Computed values

Formula	Space group	System	Theory	net magnetization [μB per atom]
Fe3As2O8	P-1, triclinic	+2% biaxial strain parallel to (001)	DFT-r2SCAN	0.92